First-principles data

Calculations on YCuS2 (No. 62) with r2SCAN meta-GGA yield a volume of the conventional unit cell of 331.5 Å³, a number of atoms in the cell of 16 and a volume per atom of 20.72 Å³.

Calculations on SiGe7 (Cm) with GFN1-xTB (tight binding) yield a unit cell volume of 384.3 Å³, a number of formula units Z of 2 and a volume per atom of 24.02 Å³.

With rev-vdW-DF2, we obtain for ZrSeTe (No. 11) (remark: doubtful: it relaxed to a cell whose proportions differ from the given one's by over 8%) a unit-cell volume of 168.8 Å³ and a number of formula units Z of 2.

With HSE06+D3, we obtain for C5H8Te3 (No. 15) a conventional cell volume of 1009 Å³ and a number of atoms in the cell of 64.